First-principles data

PBEsol, quasi-harmonic to first order, at constant pressure, with the electrons' part, if any gives ZrFe4Al (space group F-43m) a Cp at 300 K (PBEsol) of 139.8 J/(mol K).